Task: estimate the r2SCAN result for Mn6Ga2C [Fm-3m] (remark: doubtful).
Answer: unit cell volume (36 atoms) 443.3 Å³ and volume per atom 12.32 Å³

Q: What does HSE06 give for KNa(BF4)2 [R-3]?
A: The conventional cell volume (hexagonal axes) is 495.0 Å³ and the number of formula units Z is 3.

Task: estimate the PBEsol+D4 result for K2CaH3F [Immm].
Answer: unit cell volume 261.6 Å³, number of formula units Z 2 and volume per atom 18.69 Å³

Task: estimate the r2SCAN result for MgCdZn2O4 [P3m1].
Answer: unit cell volume (8 atoms) 103.3 Å³

Q: What does MACE-MPA-0 (machine-learned potential) give for Mg2ScTaO6 [R3]?
A: The unit cell volume (hexagonal axes) is 340.4 Å³ and the number of atoms in the cell is 30.

Q: What does PBE give for CuZn2AlSe4 [I-42m]?
A: The cell volume (Z = 2) is 367.3 Å³.

Q: What does r2SCAN+D3(BJ) give for Ca2HgBr6 [C2/m]?
A: The volume of the unit cell is 565.4 Å³ and the number of atoms in the cell is 18.

Q: What does PBEsol give for Nb2CoIr [Pmn21]?
A: The cell volume V (Z = 2) is 119.4 Å³.

Q: What does r2SCAN+U give for MnV3O5 [P-1]?
A: The cell volume V (Z = 2) is 194.6 Å³.

Task: estimate the LDA result for InScNAs [P3m1].
Answer: unit-cell volume 78.17 Å³ and number of formula units Z 1

Task: estimate the MACE-MPA-0 (machine-learned potential) result for NiO [P42/mnm].
Answer: unit-cell volume 102.0 Å³ and number of atoms in the cell 8

Q: What does PET-OMAD-S (machine-learned potential) give for Al2SbAs [P-4m2]?
A: The unit-cell volume is 103.6 Å³ and the number of formula units Z is 1.

Q: What does GFN1-xTB (tight binding) give for AlGaAs2 [F-43m]?
A: The unit cell volume is 1461 Å³, the number of formula units Z is 16 and the volume per atom is 22.82 Å³.

Task: estimate the r2SCAN+rVV10 result for VTe [P63/mmc].
Answer: conventional cell volume (8 atoms) 182.8 Å³

Task: estimate the PBEsol result for Si2TeS3 [C2].
Answer: conventional cell volume 297.2 Å³ and number of atoms in the cell 12

Task: estimate the r2SCAN result for TaPt6Zn [P4/mmm].
Answer: unit-cell volume (Z = 1) 121.5 Å³ and volume per atom 15.19 Å³

Task: estimate the r2SCAN+rVV10 result for ZrTeS [C2/m].
Answer: cell volume 328.4 Å³, number of formula units Z 4 and volume per atom 27.37 Å³

Task: estimate the PBEsol result for Mn2AuZn [P4/mmm].
Answer: cell volume 57.21 Å³ and number of formula units Z 1

Q: What does HSE06 give for BaAlGeN3 [Cc]?
A: The conventional cell volume (24 atoms) is 326.2 Å³.

Task: estimate the r2SCAN+SOC result for Nb2W2CN3 [P3m1].
Answer: unit cell volume 84.39 Å³ and number of formula units Z 1

Task: estimate the HSE06 result for CaSc2In3 [P2/m].
Answer: conventional cell volume 146.6 Å³ and number of atoms in the cell 6

Q: What does WC give for HfV [Pm-3m]?
A: The volume of the conventional unit cell (Z = 1) is 35.19 Å³.

Q: What does PET-OMAD-S (machine-learned potential) give for Sn6Ge2Te5Se3 [Immm]?
A: The cell volume is 897.5 Å³ and the number of atoms in the cell is 32.

Q: What does PET-OMat-S (machine-learned potential) give for ScFeC2 [P4/nmm]?
A: The unit cell volume is 81.54 Å³ and the number of atoms in the cell is 8.

Q: What does r2SCAN give for Ir2FeGa [Fm-3m]?
A: The cell volume is 218.9 Å³, the number of formula units Z is 4 and the volume per atom is 13.68 Å³.

Task: estimate the HSE06 result for Zr6NO [R-3].
Answer: cell volume (hexagonal axes) 431.4 Å³, number of atoms in the cell 24 and volume per atom 17.97 Å³

Task: estimate the RPBE+D3 result for rock-salt AgCl.
Answer: conventional cell volume (Z = 4) 178.6 Å³

Task: estimate the r2SCAN result for Cs2Zn3Se4 [Ibam].
Answer: unit cell volume 1040 Å³ and number of atoms in the cell 36

Q: What does PET-OMat-S (machine-learned potential) give for NbTaV2C4 [C2/m]?
A: The unit cell volume is 163.5 Å³ and the number of formula units Z is 2.

Q: What does r2SCAN give for Ca4Pd5Au3 [P2/m]?
A: The cell volume V (Z = 1) is 235.4 Å³ and the volume per atom is 19.62 Å³.

Task: estimate the r2SCAN result for PdNiSi [F-43m].
Answer: conventional cell volume (Z = 4) 171.0 Å³ and volume per atom 14.25 Å³

Task: estimate the r2SCAN result for zinc-blende LiI.
Answer: unit-cell volume 263.6 Å³ and number of formula units Z 4